LaNi2Si in #166
functional: PBEsol+DMFT
electronic specific-heat coefficient γ: 6.844 mJ/(mol K²)

(100)-oriented ZrTiSn surface in #139, 5.9 Å slab
functional: PBEsol+DMFT
electronic specific-heat coefficient γ: 21.267 mJ/(mol K²)